Calculated properties

| Formula | Space group | Method | Result |
|---|---|---|---|
| thortveitite (scandium pyrosilicate) | C2/m | PET-OMat-S+D3(BJ) (machine-learned potential) | cell volume V (Z = 2) 255.7 Å³; volume per atom 11.62 Å³ |
| LaPdSn2 | Cmcm | PET-OMAD-S (machine-learned potential) | cell volume V (16 atoms) 392.4 Å³ |